Calculated properties

Compound & Space group & Case & Method & Remark & Result \\
\hline
CuLi$_{2}$AsS$_{4}$ & No. 121 & substitutional antimony impurity at the sulfur site (Sb$_{S}$), substituted fraction x = 1/20 & r2SCAN meta-GGA & - & total spin magnetic moment of the cell 1 μ_B; largest on-site spin moment 0.299 μ_B \\
sodalite-type Mg$_{4}$P$_{6}$N$_{12}$S & - & substitutional silver impurity at the magnesium site (Ag$_{Mg}$), 12.5% Ag doping & DFT (PBEsol) & - & total spin magnetic moment of the cell 1 μ_B; largest on-site spin moment 0.269 μ_B \\
CuPdMgO$_{4}$ & No. 74 & substitutional gold impurity at the copper site (Au$_{Cu}$), substituted fraction x = 1/4 & DFT (PBEsol) & doubtful: the moment doesn't fit the electron count, so bands are partly filled on this k-mesh & total spin magnetic moment of the cell 2.359 μ_B; largest on-site spin moment 0.565 μ_B \\
dicalcium stannate & No. 55 & substitutional phosphorus impurity at the oxygen site (P$_{O}$) (4-fold site), substituted fraction x = 1/16 & AM05 & - & total spin magnetic moment of the cell 1 μ_B; largest on-site spin moment 0.667 μ_B \\
Cd$_{3}$SSe$_{2}$ & No. 156 & substitutional indium impurity at the cadmium site (In$_{Cd}$) (site 3 of 6), substituted fraction x = 1/18 & r2SCAN meta-GGA & doubtful: the moment doesn't fit the electron count, so bands are partly filled on this k-mesh & total spin magnetic moment of the cell 0.556 μ_B; largest on-site spin moment 0.075 μ_B \\
molybdic anhydride-II & No. 11 & substitutional silicon impurity at the molybdenum site (Si$_{Mo}$), substituted fraction x = 1/8 & r²SCAN+rVV10 & - & total spin magnetic moment of the cell 2 μ_B; largest on-site spin moment 1.103 μ_B \\
BiTaO4 & P-1 & Sr substituting for Ta (site 1 of 2), 1 in 4 & DFT (PBEsol) & - & total spin magnetic moment of the cell 1 μ_B; largest on-site spin moment 0.202 μ_B \\
SrAlNbO5 & C2/c & Ti substituting for Nb, 1 in 4 & TM & - & total spin magnetic moment of the cell 1 μ_B; largest on-site spin moment 0.157 μ_B \\
MoLa$_{2}$O$_{6}$ & No. 14 & neutral lanthanum self-interstitial (La$_{i}$), 36-atom simulation cell & TM & - & total spin magnetic moment of the cell 1 μ_B; largest on-site spin moment 0.729 μ_B \\
ordered inverse spinel dimagnesium titanate & - & substitutional bismuth impurity at the titanium site (Bi$_{Ti}$), substituted fraction x = 1/4 & DFT (PBEsol) & doubtful & total spin magnetic moment of the cell 0.227 μ_B; largest on-site spin moment 0.042 μ_B \\
Sb$_{4}$Te$_{3}$ & No. 166 & substitutional manganese impurity at the antimony site (Mn$_{Sb}$) (site 4 of 4), 12.5% Mn doping & PBEsol+SOC & doubtful: the moment doesn't fit the electron count, so bands are partly filled on this k-mesh & total spin magnetic moment of the cell 4.39 μ_B; largest on-site spin moment 3.975 μ_B; largest orbital moment magnitude on any atom 0.049 μ_B \\
Bi$_{2}$MnTe$_{4}$ & No. 2 & substitutional titanium impurity at the bismuth site (Ti$_{Bi}$) (6-fold site), substituted fraction x = 1/8 & DFT-LDA & not the ground state; doubtful: the moment doesn't fit the electron count, so bands are partly filled on this k-mesh & total spin magnetic moment of the cell 20.67 μ_B; largest on-site spin moment 4.069 μ_B \\
Sn$_{2}$Ba$_{3}$O$_{7}$ & No. 10 & substitutional potassium impurity at the barium site (K$_{Ba}$) (8-fold site), substituted fraction x = 1/6 & DFT (PBEsol) & doubtful: it relaxed to a cell whose proportions differ from the given one's by over 8% & total spin magnetic moment of the cell 1 μ_B; largest on-site spin moment 0.206 μ_B \\
Zn$_{2}$Hg$_{4}$Se$_{3}$Te$_{3}$ & No. 6 & substitutional gold impurity at the mercury site (Au$_{Hg}$) (site 4 of 4), substituted fraction x = 1/8 & SCAN+rVV10 & doubtful: the moment doesn't fit the electron count, so bands are partly filled on this k-mesh & total spin magnetic moment of the cell 0.629 μ_B; largest on-site spin moment 0.105 μ_B \\
Sn5S6Se4 & - & As substituting for S (site 2 of 3) in a sheet, 1 in 12 & HSE12 & doubtful & total spin magnetic moment of the cell 0.000 μ_B; largest on-site spin moment 0.000 μ_B \\
Al2B4N5P & P1 & C substituting for N (site 2 of 3), 1 in 15 & rev-vdW-DF2 & doubtful: the cell isn't fully relaxed & total spin magnetic moment of the cell 0.999 μ_B; largest on-site spin moment 0.104 μ_B \\
ZrP$_{2}$S$_{6}$ & No. 84 & substitutional lead impurity at the phosphorus site (Pb$_{P}$), substituted fraction x = 1/8 & TASK & - & total spin magnetic moment of the cell 1 μ_B; largest on-site spin moment 0.272 μ_B \\
delafossite YCuO2 & R-3m & Ta substituting for Y, 1 in 7 & DFT (PBEsol) & doubtful & total spin magnetic moment of the cell 0.444 μ_B; largest on-site spin moment 0.326 μ_B \\
Pt$_{4}$SnS$_{10}$ & No. 2 & substitutional iron impurity at the platinum site (Fe$_{Pt}$) (site 2 of 2), substituted fraction x = 1/8 & r2SCAN meta-GGA & - & total spin magnetic moment of the cell 2 μ_B; largest on-site spin moment 2.163 μ_B \\
Hg7Se2Te5 & P1 & V substituting for Hg (site 5 of 7), 1 in 14 & r²SCAN+D3(BJ)-ATM & doubtful: the moment doesn't fit the electron count, so bands are partly filled on this k-mesh & total spin magnetic moment of the cell 2.889 μ_B; largest on-site spin moment 2.411 μ_B \\
YGd$_{3}$O$_{6}$ & No. 148 & substitutional titanium impurity at the yttrium site (Ti$_{Y}$) (site 2 of 2), substituted fraction x = 1/4 & r2SCAN meta-GGA & - & total spin magnetic moment of the cell 85 μ_B; largest on-site spin moment 6.918 μ_B \\
cesium tetrachloroplatinate(II) & No. 123 & neutral chlorine vacancy (V$_{Cl}$), 28-atom simulation cell & DFT (PBEsol) & - & total spin magnetic moment of the cell 1 μ_B; largest on-site spin moment 0.472 μ_B \\
CNAS (Ca$_{3}$Al$_{3}$Si$_{2}$NbO$_{14}$) & - & substitutional lead impurity at the aluminum site (Pb$_{Al}$), substituted fraction x = 1/6 & DFT (PBEsol) & - & total spin magnetic moment of the cell 1 μ_B; largest on-site spin moment 0.170 μ_B \\
ordered KTa$_{0.5}$Nb$_{0.5}$O$_{3}$ & No. 107 & substitutional hafnium impurity at the niobium site (Hf$_{Nb}$), substituted fraction x = 1/4 & MS1 & doubtful: the moment doesn't fit the electron count, so bands are partly filled on this k-mesh & total spin magnetic moment of the cell 0.771 μ_B; largest on-site spin moment 0.049 μ_B \\